Computed values

At the r²SCAN level, Hg3S2Se [Immm, no. 71] shows a heat of formation of -0.09 eV atom⁻¹.
At the r²SCAN level, LaRh2Si2P [I4/mmm, no. 139] shows a heat of formation of -0.97 eV atom⁻¹.